Simulation summary

orthorhombic SrSnOTe (No. 62), conduction-band electrons
functional: r2SCAN with spin–orbit coupling
highest power factor over relaxation time (300 K): 15 ×10¹⁰ W/(m K² s)
highest power factor over relaxation time (600 K): 44 ×10¹⁰ W/(m K² s)
highest power factor over relaxation time (900 K): 70 ×10¹⁰ W/(m K² s)

CsMgPuF6 (Imma)
functional: r2SCAN shifted to the HSE06 gap
refractive index at 589 nm (along a): 1.51
refractive index at 589 nm (along b): 1.51
refractive index at 589 nm (along c): 1.49

rhombohedral Mn$_{3}$Fe(PO$_{4}$)$_{6}$ (No. 146)
functional: HSE06
sizes of the largest moments within atomic spheres (Fe): 3.57 μB
sizes of the largest moments within atomic spheres (Mn): 2.63 μB
sizes of the largest moments within atomic spheres (O): 0.15 μB

tetragonal Ca$_{4}$BiSbO (No. 107)
functional: r2SCAN and r2SCAN+rVV10
remark: signs depend on the cell's orientation
ions' part of the Pockels coefficient (r13): 2.23 pm/V
ions' part of the Pockels coefficient (r33): 1.03 pm/V
ions' part of the Pockels coefficient (r51): 0.25 pm/V

beta-silicon nitride, Au$_\text{Si}$
functional: r2SCAN with HSE06 band edges
zero phonon line (electron capture at charge -1): 3.16 eV
relaxation energy (electron capture at charge -1): 0.63 eV
mean phonon energy (electron capture at charge -1): 92 meV
classical barrier to nonradiative capture (electron capture at charge -1): 2.54 eV
emission peak if radiative (electron capture at charge -1): 2.53 eV
emission width at 300 K (electron capture at charge -1): 0.58 eV

monoclinic Ca$_{2}$PbGeCl$_{8}$ (No. 10)
functional: r2SCAN+rVV10
mean Bader basin volume (Ca): 13.3 Å³
mean Bader basin volume (Pb): 24.0 Å³
mean Bader basin volume (Ge): 16.5 Å³
mean Bader basin volume (Cl): 33.0 Å³

La4Cu4O4SeS3 (P4mm)
functional: r²SCAN
electron Frohlich coupling: 1.59
electron polaron binding: 65 meV
electron polaron mass: 0.87 m_e
hole Frohlich coupling: 2.04
hole polaron binding: 84 meV
hole polaron mass: 1.6 m_e

tetragonal Ag$_{4}$SbSe$_{5}$ (No. 87)
functional: r²SCAN
states at Fermi level with spin-orbit coupling: 0.49 per eV per atom

orthorhombic CsCe$_{2}$NiS$_{5}$ (No. 71)
functional: r²SCAN
states at the Fermi level: 0.85 per eV per atom

monoclinic FeV$_{2}$O$_{6}$ (No. 12)
functional: r2SCAN+U
bulk over shear modulus: 1.44
longitudinal sound speed: 5.08 km/s
transverse sound speed: 3.05 km/s
mean sound speed: 3.37 km/s
Debye temperature: 447 K
minimum lattice thermal conductivity: 1.2 W/(m K)

Co2MnAl (Fm-3m), at 300 K
functional: r²SCAN
median free path (heat carriers): 51 nm
median speed (heat carriers): 3.5 km/s
median lifetime (heat carriers): 14 ps

rhombohedral Hf$_{3}$Mo$_{2}$C$_{2}$N$_{3}$ (No. 160)
functional: MACE-MPA-0 (machine-learned potential)
elastic constant C44: 125.1 GPa
Poisson's ratio (Hill average): 0.293
longitudinal speed of sound in a polycrystal: 6.182 km/s
transverse speed of sound in a polycrystal: 3.346 km/s
elastic Debye temperature: 495.5 K